Simulation summary

1. trigonal VWCrN3 in P3m1: DFT-PBEsol volume of the unit cell (Z = 1) 53.12 Å³, volume per atom 8.854 Å³